[DFT-r2SCAN] RbTlSc2Se4 (space group P-6m2), on the lattice of RbTlSc2S4: elastic constant C33 = 134.5 GPa, elastic constant C44 = 45.88 GPa, ν_H = 0.291, longitudinal wave speed c_L in a polycrystal = 4.514 km/s, polycrystalline shear wave velocity = 2.451 km/s, elastic Debye temperature θ_D = 283.1 K